Calculated properties

C15H13Br2MnN3 (P-1, triclinic) / r²SCAN+rVV10 / C 2p PDOS per atom integrated over occupied states: 2.7 / C 2p-band center vs. VBM (occupied states): -5.65 eV / Br 4p PDOS per atom integrated over occupied states: 5.7 / Br 4p-band center vs. VBM (occupied states): -2.16 eV
C17H7BrMnNO4 (P-1, triclinic) / r²SCAN+rVV10 / N 2p PDOS per atom integrated over occupied states: 3.5 / N 2p-band center vs. VBM (occupied states): -5.32 eV / H 1s PDOS per atom integrated over occupied states: 0.7 / H 1s-band center vs. VBM (occupied states): -6.26 eV / Mn 3d PDOS per atom integrated over occupied states: 5.9 / Mn 3d-band center vs. VBM (occupied states): -1.84 eV
ScNb2Pd9 (P4/mmm) / r2SCAN meta-GGA / Sc 3d PDOS per atom integrated over occupied states: 1.7 / centre of gravity of the occupied Sc 3d states with respect to the Fermi energy: -3.42 eV / Nb 4d PDOS per atom integrated over occupied states: 4.0 / centre of gravity of the occupied Nb 4d states with respect to the Fermi energy: -3.57 eV / Pd 4d PDOS per atom integrated over occupied states: 9.2 / centre of gravity of the occupied Pd 4d states with respect to the Fermi energy: -3.91 eV
ZnAu3Ba2Sb4 (P-4m2, tetragonal) / r²SCAN+rVV10 / Ba 5p PDOS per atom integrated over occupied states: 6.0 / centre of gravity of the occupied Ba 5p states with respect to the Fermi energy: -14.07 eV / Au 5d PDOS per atom integrated over occupied states: 9.7 / centre of gravity of the occupied Au 5d states with respect to the Fermi energy: -5.01 eV / Zn 3d PDOS per atom integrated over occupied states: 10 / centre of gravity of the occupied Zn 3d states with respect to the Fermi energy: -7.75 eV
NpTlBr5 (C2/c, monoclinic) / r²SCAN+U / Br 4p PDOS per atom integrated over occupied states: 5.3 / Br 4p-band center vs. VBM (occupied states): -1.57 eV
Ta2TiB2 (P4/mbm, tetragonal) / r2SCAN meta-GGA / Ti 3d PDOS per atom integrated over occupied states: 2.9 / centre of gravity of the occupied Ti 3d states with respect to the Fermi energy: -1.46 eV / Ta 5d PDOS per atom integrated over occupied states: 3.9 / centre of gravity of the occupied Ta 5d states with respect to the Fermi energy: -2.46 eV / B 2p PDOS per atom integrated over occupied states: 2.6 / centre of gravity of the occupied B 2p states with respect to the Fermi energy: -3.38 eV
Nb2Ti2Y4O15 (Imm2, orthorhombic) / r2SCAN meta-GGA / O 2p PDOS per atom integrated over occupied states: 4.9 / O 2p-band center vs. VBM (occupied states): -2.24 eV
ZnNiYGe2 (I-4m2, tetragonal) / r2SCAN meta-GGA / Y 4d PDOS per atom integrated over occupied states: 2.3 / centre of gravity of the occupied Y 4d states with respect to the Fermi energy: -2.92 eV / Ni 3d PDOS per atom integrated over occupied states: 9.0 / centre of gravity of the occupied Ni 3d states with respect to the Fermi energy: -1.95 eV / Zn 3d PDOS per atom integrated over occupied states: 9.9 / centre of gravity of the occupied Zn 3d states with respect to the Fermi energy: -8.14 eV